PBEsol+DMFT run on iron tin silicide Fe₆SnSi (P4/mmm, #123) finished: maximum PM-phase persistent d-shell moment = 2.382 μ_B, largest instantaneous d-shell magnetic moment = 2.624 μ_B
DFT (r2SCAN) run on lutetium bismuth antimonide Lu₃BiSb₂ (P3̄m1, #164) finished: incompressibility = 65 GPa
DFT (r2SCAN) run on bismuth indium gallium oxide Bi₄In₆Ga₆O₂₁ (Cm, #8) finished: volume per atom = 14 Å³ per atom
DFT (LDA) run on Al₂Cu intermetallic (C2/m, #12) finished: electronic density of states near the Fermi level (within about 0.2 eV) = 0.300 states/eV per atom
r2SCAN+rVV10 run on Te3Cl2 (P21/c) finished: ΔH_f = -0.4 eV/atom [observed: formation enthalpy = -154.14 kJ/mol (298.15 K, e.m.f.)]
DFT-PBEsol run on bismuth oxychloride (BiOCl), free-standing 2D crystal finished: electron affinity = 4.6 eV
r2SCAN with spin–orbit coupling run on Mg₂Si₅N₈ (Cc, #9), CB electrons finished: highest power factor normalised by the relaxation time at 300 K = 2.7 ×10¹⁰ W/(m K² s), highest power factor normalised by the relaxation time at 600 K = 7.3 ×10¹⁰ W/(m K² s), highest power factor normalised by the relaxation time at 900 K = 13 ×10¹⁰ W/(m K² s)
r2SCAN+rVV10 run on film of cubic HfRu (110) on cubic Cu₃VS₄ (110) finished: shortest distance across the interface = 2.50 Å, interface dipole (ID) = -1.30 eV
DFT (r2SCAN) run on rubidium protactinium uranium nitride Rb₃Pa₂UN₆ (C2/m, #12) finished: convex hull distance ΔE_hull = 3 meV atom⁻¹, cohesive energy (E_coh) = 5.40 eV/atom, density ρ = 7.69 g/cm^3, formation energy E_f calculated with spin–orbit coupling (SOC) = -1.331 eV/atom
r2SCAN+rVV10 run on PbI₂/MoₓW₁₋ₓS₂ (x = 0.75) heterobilayer finished: interlayer binding energy = 11.81 meV/Å^2, vdW gap width = 3.59 Å, interfacial dipole shift = -0.073 eV
DFT (r2SCAN) run on lithium gold sulfide Li₃AuS₂ (Ibam, #72), at a temperature of 300 K finished: third- to second-order force ratio F_3/F_2 in percent at classical thermal displacements = 26, percent 4-phonon contribution to τ⁻¹ of heat-carrying phonons = 11, off-diagonal contribution to lattice thermal conductivity in percent = 8
DFT (r2SCAN) run on CaNi₃ intermetallic (R3̄m, #166) finished: plasma energy ħω_p = 3.13 eV, square root of the mean-square Fermi velocity = 2.79 ×10⁵ m/s, interconnect figure of merit ρλ = 15.8 ×10⁻¹⁶ Ω m², lowest Drude plasma frequency = 2.71 eV, ħω_p (max) = 3.32 eV, ρλ product along the best axis = 14.4 ×10⁻¹⁶ Ω m²
G0W0@r2SCAN run on magnesium orthotellurate (Mg₃TeO₆) (R3̄, #148) finished: G0W0 Fermi surface complexity factor for holes = 3.3, hole mass m_h at the G_0W_0 level (min. over directions) = 5.77 m_0, one-shot GW effective mass of holes in the heaviest direction = 6.16 m_0, assured hole complexity factor (G0W0) = 3.3, assured hole DOS mass m_dh from single-shot GW = 9.88 m_0
r2SCAN+rVV10 shifted to the HSE06 gap run on CsOsH₂Br₈ (P1̄, #2) finished: n(589 nm) at 26° from the a axis = 2.07, real part of the refractive index at 589 nm with the electric field 58° off the b axis = 2.78, refractive index at 589 nm at 10° to the c axis = 2.79
r2SCAN+rVV10 run on PbSb2O6-type calcium metaantimonate finished: phononic thermal conductivity κ_ph parallel to the crystallographic a axis at 300 K from the BTE at the r2SCAN level = 17.35 W/(m·K), BTE-calculated b-direction phonon thermal conductivity κ_ph at 300 K in r2SCAN = 17.35 W/(m·K), lattice contribution to the c-axis thermal conductivity at 300 K from Boltzmann transport theory at the r2SCAN level = 6.67 W/(m·K), phonon mean-free-path at a normalised accumulated thermal conductivity of 0.5 at 300 K (Peierls–Boltzmann equation, r²SCAN) = 46.2 nm, directionally averaged lattice thermal conductivity κ_l at 300 K for a monoisotopic composition (Peierls–Boltzmann equation, r2SCAN) = 13.95 W/(m·K), 4ph scattering rate Γ_4ph normalised by the total rate for heat-carrying modes at 300 K (BTE with r2SCAN force constants) = 3.8 %
r2SCAN+rVV10 run on KPbInBr6 (P-31c) finished: centre of gravity of the occupied In 5s states with respect to the top of the valence band = -5.70 eV, per-atom electron population of the occupied In(5p) states = 1.5, per-atom electron population of the occupied Br(4p) states = 5.4, centre of gravity of the occupied Br 4p states with respect to the top of the valence band = -1.42 eV